MgGa4 [I4/m, no. 87] by PBEsol -> theoretical electronic band gap 0.00 eV
V8Zn2C3N3 [P-3m1] by r²SCAN -> plasma frequency 1.53 eV, Fermi velocity vF (rms) 1.57 ×10⁵ m/s, ρλ 37.9 ×10⁻¹⁶ Ω m², lowest free-carrier plasma energy 0.71 eV, largest principal plasma frequency 1.80 eV, resistivity–mean free path product along the best axis 27.4 ×10⁻¹⁶ Ω m²
niobium indium carbide MAX phase by r²SCAN -> atomic volume 15.8 Å³ per atom
wurtzite GaN [P63mc], Mg on Ga's site next to interstitial F by r²SCAN (remark: Mg_Ga–F_i can rearrange into a lower defect) -> acceptor level (-1/0) above Ev 0.52 eV, double acceptor level (-2/-1) above Ev 0.86 eV
silver ditungstate [P-1, no. 2], point defect H_i by DD-RSH-CAM -> donor level (0/+1) above Ev 3.16 eV, donor level (0/+1) below Ec 0.83 eV, acceptor level (-1/0) above Ev 3.41 eV, acceptor level (-1/0) below Ec 0.58 eV
ZnGa2O4 [Imma], holes by HSE06+SOC -> Seebeck coefficient (1e+18 cm⁻³ doping, 900 K) 821 μV/K, Seebeck coefficient (1e+19 cm⁻³ doping, 900 K) 623 μV/K, Seebeck coefficient (1e+20 cm⁻³ doping, 900 K) 424 μV/K, Seebeck coefficient (1e+21 cm⁻³ doping, 900 K) 226 μV/K
zinc-blende gallium arsenide [F-43m, no. 216], C_As-Cu_Ga complex by HSE06 (remark: C_As–Cu_Ga(0) may not be converged) -> defect magnetic moment μ in the q = 0 state 3 μB
LuSc3S3O4 [Amm2, no. 38] by optB86b-vdW -> theoretical electronic band gap 1.68 eV
KNaPt(CN)4·3H2O [Cc, no. 9] by r2SCAN+rVV10 shifted to the HSE06 gap -> refractive index for 589 nm light polarised parallel to the c-axis 1.54, refractive index at 589 nm normal to the bc plane 1.80, nb(589 nm) 1.80
interface between Cu(111) and Cu2O(111) by r2SCAN+rVV10 -> interfacial distance 1.67 Å
CsSnI2Cl [Cm, no. 8] by r2SCAN+rVV10 -> electron effective mass along b 0.14 m_0, electron effective mass along a 0.14 m_0, electron effective mass along the c axis 1.2 m_0
HgV2(P2O7)2 [P-1, no. 2] by r2SCAN+U -> C44 66.2 GPa, C55 55.4 GPa, C66 27.3 GPa, C14 12.7 GPa, C15 14.7 GPa, C16 -21.8 GPa
GaHfZr2N4 [P2/m] by PBEsol -> K0 247 GPa
BaSrPtSi [R3m] by r2SCAN+rVV10 -> electronic density of states N(EF) with SO coupling 0.96 per eV per atom
beryllium [P6_3/mmc, no. 194], strained +3.6% in shear between [0001] and [11-20] by PBEsol -> mean density of states in a window of roughly ±0.2 eV centred on EF 0.070 states/eV per atom, unscreened plasma energy averaged over polarisation directions 5.770 eV, product of resistivity and electron mean free path, averaged over directions 18.71 10⁻¹⁶ Ω m², strain energy 5.517 meV/atom, σ_shear 6.210 GPa
RbCuMnS2 [Cmme, no. 67] by r²SCAN -> theoretical electronic band gap 2.02 eV
Sr4SeS3 [C2/m, no. 12], at 600 kelvin by r2SCAN+rVV10 -> phonon frequency at 50% of cumulative κ_lat (grain size 100 nm) 71 cm-1, phonon frequency at 90% of cumulative κ_lat (grain size 100 nm) 130 cm-1
Li2MnCl4 [I-42m], +2.4% biaxial strain in the (001) plane by PBEsol -> out-of-plane strain normal to (001) -3.146 %
W3Mo3Al2 [R32] by r²SCAN -> rigidity modulus 141 GPa, Young's modulus E 357 GPa
amorphous SiO2/HfO2 with an oxide layer of 75% Ti and 25% Sc by r²SCAN (remark: a learned potential made the glass) -> Vth change -0.040 V, change in thickness on adding the layer 2.37 Å, per-cation energy referenced to the corresponding crystalline oxide 0.137 eV
Y3ScO6 [Cmc2_1, no. 36] by r²SCAN -> C44 55.4 GPa, C55 57.2 GPa, C66 31.8 GPa
TiTaFe4Al2 [P4/mmm, no. 123] by OFR2 -> ρ 8.47 g/cm3
CsReCl6 [C2/c, no. 15] by r2SCAN+rVV10 -> abs(CQ) for Re 536 MHz, highest nuclear quadrupole resonance frequency of rhenium 156 MHz
Y2AuIn (100) surface [P4/mmm, no. 123], terminated by a half-occupied layer of Y over AuIn by r²SCAN -> electron work function 3.19 eV